{"compound": "rhombohedral AgIrNi2O6", "space_group": "R3", "method": "r2SCAN+U", "cell volume (hexagonal axes) [Å³]": 325.5, "number of formula units Z": 3}